First-principles data

Formula & Space group & Method & Result \\
\hline
RbCuMnTe2 & I-4m2, no. 119 & hybrid DFT (HSE06) & lattice constant a 4.412 Å; lattice constant c 15.43 Å; density 5.077 g/cm³; mean distance to the nearest neighbour 2.961 Å; shortest distance from Mn to its first shell of neighbours 2.744 Å; longest distance from Mn to its first shell of neighbours 3.120 Å \\
K2TeBr2Cl4 & I4/m, no. 87 & r2SCAN+rVV10 shifted to the HSE06 gap & onset of direct absorption at 1 per μm 3.34 eV; theoretical onset above band gap 0.37 eV; onset of direct absorption at 10 per μm 3.38 eV; direct absorption at 589 nm 0.00 per μm; efficiency of an ideal solar cell 0.5 μm thick by direct absorption 1.8 % \\